1. K2PuS3 (space group C2/m): r²SCAN+rVV10 unit-cell volume (Z = 4) 651.1 Å³
2. Be4 Cd1 Se6 Zn1 (space group P1): PBEsol+D3(BJ) unit-cell volume 225.0 Å³, number of formula units Z 1
3. orthorhombic CrVO4 (space group Cmcm): PBE unit-cell volume 284.1 Å³, number of formula units Z 4, volume per atom 11.84 Å³
4. In1 Mg2 Zr1 (space group P4/mmm): LDA unit-cell volume (4 atoms) 80.78 Å³
5. Fe2MoO6 (space group Cc): r²SCAN+U unit-cell volume 452.5 Å³, number of formula units Z 4
6. Mo2 Ta1 W3 (space group Cmm2): HSE06 unit-cell volume (Z = 2) 191.9 Å³
7. Ge1 Se3 Sn3 Te1 (space group Amm2): PET-OMAD-S (machine-learned potential) unit-cell volume 422.0 Å³, number of formula units Z 2
8. tetragonal CsAuBr3 perovskite (space group I4/mmm): PBEsol unit-cell volume (20 atoms) 658.1 Å³
9. B1 Cu1 Te2 (space group I4̄2d): r²SCAN+rVV10 unit-cell volume (Z = 4) 341.9 Å³
10. Ge1 La1 Ni4 (space group Cmmm): PBEsol unit-cell volume 171.0 Å³, number of formula units Z 2
11. HfMoVN3 (space group Imm2): PBEsol unit-cell volume 120.7 Å³, number of atoms in the cell 12
12. C₅₂H₄₆O₄ (space group P1̄): rVV10 unit-cell volume (102 atoms) 927.5 Å³, volume per atom 9.093 Å³